DFT results

Zr6CoNi (space group Amm2)
functional: r2SCAN meta-GGA
computed VBM–CBM gap: 0.00 eV

CeRuH5 (space group Immm, no. 71)
functional: HSE06 hybrid DFT
computed VBM–CBM gap: 1.30 eV

SrSn3S4 (space group Pm)
functional: HSE06 hybrid DFT
computed VBM–CBM gap: 1.55 eV

K4Sr3CdBi4 (space group I-42m, no. 121)
functional: HSE06 hybrid DFT
computed VBM–CBM gap: 0.86 eV

V2CrFe (space group Fm-3m, no. 225), +3% shear deformation between [110] and [001]
functional: WC
computed VBM–CBM gap: 0.00 eV

Ga3AlN2P2 (space group Cm, no. 8)
functional: HISS+SOC
computed VBM–CBM gap: 1.39 eV

CClF3 (space group Cmc21), at 6 GPa
functional: DD-r²SCANH
computed VBM–CBM gap: 11.59 eV

Nb4GaC2Sb (space group P-6m2), at 3 GPa
functional: r2SCAN meta-GGA
computed VBM–CBM gap: 0.00 eV

K4Na2BiP (space group P-6m2, no. 187)
functional: HSE06 hybrid DFT
computed VBM–CBM gap: 0.49 eV

V2Se5 (space group C2/c)
functional: HSE06 hybrid DFT
remark: doubtful
computed VBM–CBM gap: 0.71 eV

Li4ZnSe3 (space group Cc)
functional: HSE06 hybrid DFT
computed VBM–CBM gap: 2.95 eV

Al2GaAs3 (space group R3, no. 146)
functional: HSE06 hybrid DFT
computed VBM–CBM gap: 1.86 eV